Computed values

At the AM05 level, SrIr₂In₂ (space group I4/mmm) shows a unit cell volume (Z = 2) of 220.6 Å³. According to DFT (PBEsol), Sr2RhO4 (space group I4/mmm) has a volume of the conventional unit cell (14 atoms) of 188.1 Å³. At the r2SCANh level, monoclinic copper germanium sulfide (space group Cc) shows a conventional cell volume of 438.2 Å³, a number of formula units Z of 4 and a volume per atom of 18.26 Å³. At the r2SCAN meta-GGA level, CaLaNiSi₂ (space group C2/m) shows a cell volume V of 418.0 Å³, a number of atoms in the cell of 20 and a volume per atom of 20.90 Å³. According to DFT-LDA, SrCaCl4 (space group Cmmm) has a conventional cell volume of 344.7 Å³ and a number of formula units Z of 2. At the r2SCAN meta-GGA level, MgCdHf₂N₄ (space group P2/c) shows a conventional cell volume of 190.6 Å³ and a number of atoms in the cell of 16. According to TM, monoclinic indium tantalate has a conventional cell volume (Z = 2) of 146.5 Å³ and a volume per atom of 12.21 Å³. According to r2SCAN+U, Ba₂MnO₄ (space group I4/mmm) has a unit cell volume of 204.7 Å³ and a number of atoms in the cell of 14. At the r2SCANh level, Rb3Lu5Ta2O14 (space group Cmcm) shows a unit cell volume (96 atoms) of 1764 Å³. At the MACE-MPA-0 (machine-learned potential) level, Al₄Te₃O₃ (space group Cm) shows a unit-cell volume (Z = 2) of 441.9 Å³. According to OFR2, tungsten has a unit-cell volume of 31.53 Å³, a number of atoms in the cell of 2 and a volume per atom of 15.76 Å³. According to r2SCAN meta-GGA, Mg₂Ni₃P (space group R3̄m) has a unit cell volume (hexagonal axes) of 226.8 Å³, a number of formula units Z of 3 and a volume per atom of 12.60 Å³. At the r2SCAN+D3(BJ) level, 2Ha-tantalum diselenide shows a volume of the conventional unit cell of 133.5 Å³, a number of formula units Z of 2 and a volume per atom of 22.26 Å³. At the MACE-MPA-0 (machine-learned potential) level, KIrS₂ (space group R3̄m) shows a unit cell volume (hexagonal axes, 12 atoms) of 293.6 Å³. At the r2SCAN meta-GGA level, Ga₅P₃As₂ (space group Imm2) shows a volume of the unit cell of 424.1 Å³ and a number of formula units Z of 2. According to MACE-MPA-0 (machine-learned potential), Na₂TaNbO₆ (space group R3̄) has a unit cell volume (hexagonal axes, 30 atoms) of 369.3 Å³. According to r2SCAN meta-GGA, MnPt7 (space group R-3m) has a unit-cell volume (hexagonal axes, 24 atoms) of 364.1 Å³. According to DFT-LDA, Ga₂NAs (space group R3m) has a conventional cell volume (hexagonal axes) of 196.3 Å³, a number of formula units Z of 3 and a volume per atom of 16.36 Å³. According to r2SCAN meta-GGA, dititanium carbide (space group P3̄m1) has a volume of the unit cell (3 atoms) of 39.84 Å³. At the DFT (PBEsol) level, BaAu2Al3 (space group P6/mmm) shows a unit cell volume (6 atoms) of 124.3 Å³ and a volume per atom of 20.71 Å³. According to r2SCAN+SOC, In4PSb3 (space group R3m) has a unit cell volume (hexagonal axes, 24 atoms) of 785.8 Å³. At the r2SCAN+rVV10 level, Sc₄RuPd₂Zn (space group R3̄m) shows a unit cell volume (hexagonal axes, Z = 3) of 417.7 Å³. At the r2SCAN meta-GGA level, In₂Ga₄O₉ (space group P3̄c1) shows a unit-cell volume of 318.6 Å³ and a number of formula units Z of 2. According to r2SCAN meta-GGA, C40 vanadium disilicide has a unit cell volume (Z = 3) of 112.4 Å³ and a volume per atom of 12.49 Å³.